| formula | space group | functional | result |
|---|---|---|---|
| lead tungsten telluride (PbWTe3) | P-1, no. 2 | r2SCAN+rVV10 | unit cell volume (Z = 8) 1192 Å³ |
| LiO6TaTe | P-421m, no. 113 | r2SCAN+rVV10 | unit cell volume 206.5 Å³; number of formula units Z 2; volume per atom 11.47 Å³ |
| ScMnCo3Si | P3m1 | r2SCAN meta-GGA | unit cell volume 72.84 Å³; number of formula units Z 1; volume per atom 12.14 Å³ |
| scandium iron oxide (Sc3FeO) | Pm-3m, no. 221 | BEEF-vdW | unit cell volume (5 atoms) 83.04 Å³ |
| InSnBi | F-43m | r2SCAN+rVV10+SOC | unit cell volume 399.6 Å³; number of formula units Z 4; volume per atom 33.30 Å³ |
| sodium copper sulfide (NaCu3S2) | P-3m1, no. 164 | r2SCAN+rVV10 | unit cell volume (Z = 1) 120.4 Å³ |
| scandium aluminum carbide (Sc2Al2C3) | R-3m, no. 166 | HSE06 hybrid DFT | unit cell volume (hexagonal axes) 251.6 Å³; number of formula units Z 3 |
| GaAlP2 | R3m | PET-OMat-S (machine-learned potential) | unit cell volume (hexagonal axes, 12 atoms) 250.5 Å³ |
| InGaAlP3 | P3m1 | GGA-PBE | unit cell volume 135.8 Å³; number of formula units Z 1 |
| Co-Ni compound CoNi7 | Fm-3m, no. 225 | r2SCAN meta-GGA | unit cell volume 338.2 Å³; number of formula units Z 4 |
| Pd2TeSe6 | P-31m | r2SCAN meta-GGA | unit cell volume 198.4 Å³; number of atoms in the cell 9; volume per atom 22.04 Å³ |
| Sn2Ge3 | C2/m | GGA-PBEsol | unit cell volume 546.6 Å³; number of formula units Z 4 |
| rubidium sodium bromide (RbNa4Br5) | C2/m, no. 12 | r2SCAN+rVV10 | unit cell volume 569.4 Å³; number of formula units Z 2; volume per atom 28.47 Å³ |
| cerium cobalt nickel arsenide (CeCoNiAs2) | P4/nmm, no. 129 | GGA-PBEsol | unit cell volume (Z = 2) 156.6 Å³ |
| lithium tungsten oxide (LiWO3) | R-3c, no. 167 | r2SCAN+D3(BJ) | unit cell volume (hexagonal axes) 308.9 Å³; number of atoms in the cell 30 |
| erbium rhodium carbide (ErRh3C) | Pm-3m, no. 221 | LDA+U | unit cell volume 67.79 Å³; number of formula units Z 1 |